Computed values

| Crystal | Symmetry | Case | Theory | Remark | Result |
|---|---|---|---|---|---|
| ReOs₃Si₄ | R3 | - | r²SCAN | - | net magnetic moment μ 0.0 μ_B/atom |
| Rb₂Ca₂PAs | P4mm | - | PET-OMat-S (machine-learned potential) | - | Hill shear modulus 11.05 GPa; isotropic Young's modulus in the Voigt–Reuss–Hill (VRH) scheme 28.29 GPa; elastic tensor component C11 44.22 GPa; elastic tensor component C12 6.33 GPa; elastic tensor component C13 14.44 GPa; elastic tensor component C33 34.04 GPa |
| Pd₃Ag₅ | Cmmm | - | r²SCAN | - | unscreened Drude plasma frequency ħω_p 6.68 eV; −ε_1/ε_2 at 633 nm 0.42; absorptance averaged over the solar spectrum in the opaque limit 35 %; VLT (10 nm film) 34 %; width of the energy range where the principal components of Re ε differ in sign 0.00 eV; average interband dielectric loss factor ε″ over the 800–2500 nm band 9.8 |
| MgBe2Zn2S5 | R3m | - | HSE06 | - | theoretical energy band gap 3.9 eV |
| AlIn₂Se₂P₂ | C2/m | - | HSE06 | - | lowest zone-center optical phonon frequency (negative if imaginary) -98.63 1/cm |
| Sn₂Se₃S | Fmm2 | constrained to the Pb₂Se₃S lattice | r²SCAN | - | lowest zone-center optical phonon frequency (negative if imaginary) -91.65 1/cm |
| BaZnGa | P1̄ | - | r²SCAN | - | Ga 4p PDOS per atom integrated over occupied states 3.2; DOS-weighted average of E − E_F over occupied Ga 4p states -1.80 eV |
| Ti5S6Te4 | P3m1 | - | rev-vdW-DF2 | - | average DOS within approximately ±0.4 eV of the Fermi level 0.520 states/eV per atom |
| glassy silicon lanthanum titanium oxynitride (Si₀.₅₂La₀.₄₃Ti₀.₀₅O₀.₉₃N₀.₅₇) | - | - | r²SCAN | a learned potential made the glass | energy of formation -2.558 eV per atom |
| La₃Pt₄Zn₂ | C2/m | - | r²SCAN | - | lanthanum 5d density of states at the Fermi energy per eV per lanthanum atom 0.84; lanthanum 4f density of states at the Fermi energy per eV per lanthanum atom 0.090; platinum 5d density of states at the Fermi energy per eV per platinum atom 0.16; zinc 3d density of states at the Fermi energy per eV per zinc atom 0.008 |
| SrPbSn2O6 | R3 | - | SevenNet-0 (machine-learned potential) | - | mean atomic volume 16 Å^3/atom |
| Sr₃Hg₉TeS₁₁ | P1 | sulfur-site vacancy | the study of a defect in HSE06 (with r²SCAN+rVV10's lattice and size correction) | - | defect acceptor charge transition level (CTL) relative to E_V from the HSE06 hybrid functional 1.71 eV; depth of the deepest anion vacancy level from the nearest band edge (HSE06) 0.43 eV; HSE06 donor charge transition level below the conduction band minimum 1.78 eV |
| zeta phase FeZn₁₃ | - | - | r²SCAN | - | Curie temperature 338 K; MFA critical temperature T_c 433 K; Curie–Weiss temperature 433 K; width of the magnon spectrum 239 meV |
| amorphous 48.8Al2O3–27.2MgO–11.2B2O3–12.8TiO2 (mol%) | - | - | r²SCAN+rVV10 | a learned potential made the glass; this method failed its lab check; its conductivities tend to be low | Allen-Feldman thermal conductivity at 600 K 1.56 W/(m K) |
| ZrMoFe₄ | F4̄3m | - | r²SCAN | - | shear elastic modulus 91.5 GPa; Young modulus 231 GPa; negative ratio of transverse to axial strain 0.26; calculated density 8.12 g/cm^3; K 160 GPa; universal anisotropy 0.05 |
| Sc9Al3N2 | P-3m1 | - | r²SCAN | the magnetic order is undecided | net magnetic moment μ 0.1 μ_B/atom |
| MoW₃S₈ | P6̄m2 | - | r²SCAN+rVV10 | - | lowest zone-center optical phonon frequency (negative if imaginary) 129.5 1/cm |
| AcPt₃ | Pm3̄m | - | r²SCAN | - | compression modulus 140 GPa |
| Mg₂Zn₃Sn₆ | Cmcm | - | r²SCAN | - | mean atomic volume 24 Å^3/atom |
| Zr₆PtC₄ | Cmcm | - | r²SCAN | - | average interband dielectric loss factor ε″ over the 800–2500 nm band 36 |
| RhPt₆Sn | P4/mmm | - | r²SCAN | - | smallest platinum–platinum separation d_min 2.77 Å; shortest Rh–Pt bond length 2.77 Å; shortest Pt–Sn bond length 2.81 Å |
| Cd₂Sn₂Sb₃P | C2 | - | r²SCAN+rVV10 | - | shear elastic modulus 22.0 GPa; Young modulus 57.5 GPa; negative ratio of transverse to axial strain 0.31; calculated density 5.60 g/cm^3; K 49.2 GPa; universal anisotropy 0.68 |
| CsRbGeO₂Se | C2/m | - | r²SCAN+rVV10 shifted to the HSE06 gap | - | index of refraction for b-polarized light (589 nm) 1.76; refractive index at 589 nm nearly normal to the ab plane 1.82; refractive index at 589 nm for light polarized at 7° to a 1.97 |
| MnGeO₂(BO₃) | P2₁/c | - | r²SCAN+U | - | net magnetic moment μ 0.5 μ_B/atom |